First-principles data

Al–Si–Mg–O glass (24.5 at.% Al, 11.1 at.% Si, 2.7 at.% Mg and 61.7 at.% O)
functional: r2SCAN+rVV10
remark: a learned potential made the glass
density: 2.89 g/cm³

Al1 Ga1 Ge2 Li2 (space group No. 115)
functional: r²SCAN
density: 4.01 g/cm³
energy above competing phases: 2 meV/atom
cohesive energy: 3.23 eV/atom

tellurobismuthite (Bi2Te3)
functional: vdW-DF-cx
density: 7.84 g/cm³
energy above competing phases: -54 meV/atom
experiment: density 7.73 g/cm³ (298 K)

Al–Ba–Si–B–O glass (22 at.% Al, 10.2 at.% Ba, 6.5 at.% Si, 2 at.% B and 59.3 at.% O)
functional: r2SCAN+rVV10
remark: a learned potential made the glass
density: 3.55 g/cm³

O8 Sc4 Ti1 (space group No. 12)
functional: r²SCAN
density: 3.735 g/cm³
mean distance to the nearest neighbour: 1.996 Å
lattice constant a: 11.96 Å
lattice constant b: 3.108 Å
lattice constant c: 10.13 Å
β of the conventional cell: 122.9 °

weberite-type Ba2U2O7
functional: r2SCAN+U
density: 7.50 g/cm³
energy above competing phases: -84 meV/atom

Ga1 P1 Sr1 (space group No. 62)
functional: r²SCAN
density: 4.07 g/cm³
energy above competing phases: 281 meV/atom
cohesive energy: 3.35 eV/atom

Re3 S6 Se2 Sn1 (space group No. 156)
functional: r2SCAN+D3(BJ)
density: 7.137 g/cm³
mean distance to the nearest neighbour: 2.454 Å
lattice constant a: 3.383 Å
lattice constant c: 24.12 Å
mean distance from the Re site to its 6 nearest neighbours: 2.436 Å

non-crystalline FeYSiB (atomic ratio Fe:Y:Si:B = 60:19:7:14)
functional: r²SCAN
remark: a learned potential made the glass
density: 6.12 g/cm³

GeSiTeS glass (atomic ratio Ge:Si:Te:S = 19:30:14:37)
functional: r2SCAN+rVV10
remark: a learned potential made the glass
density: 3.200 g/cm³
Young's modulus: 27.283 GPa
mean coordination: 2.970
mean bond length: 2.342 Å
formation energy: -0.257 eV/atom

In1 Mg1 Y3 (space group No. 63)
functional: r²SCAN
density: 4.77 g/cm³
energy above competing phases: 11 meV/atom
cohesive energy: 3.63 eV/atom
states at Fermi level: 0.60 per eV per atom

Cs1 Ir2 O12 Rb1 Ta2 (space group No. 44)
functional: r²SCAN
density: 6.98 g/cm³
energy above competing phases: 16 meV/atom
cohesive energy: 5.56 eV/atom